First-principles data

When a monoclinic Al2O3(100)/hexagonal WC(10-10) junction is calculated with r²SCAN+rVV10 (remark: an idealized interface; this method failed its lab check), the inverse interface capacitance with relaxed ions is -1.0 m²/F and the added equivalent oxide thickness with relaxed ions is -0.3 Å.
We ran r²SCAN+rVV10 on a monoclinic Al2O3(100)/cubic Cu(100) junction (remark: an idealized interface; this method failed its lab check) and found that its inverse interface capacitance with relaxed ions is -0.2 m²/F and its added equivalent oxide thickness with relaxed ions is -0.1 Å.
We ran r²SCAN+rVV10 on a rhombohedral AlF3(01-12)/cubic NbN(100) junction (remark: an idealized interface; this method failed its lab check) and found that its inverse interface capacitance with relaxed ions is -3.8 m²/F and its added equivalent oxide thickness with relaxed ions is -1.3 Å.